Y2ScAg3O6 [C2/m] by r²SCAN → volume of the conventional unit cell 373.0 Å³, number of formula units Z 2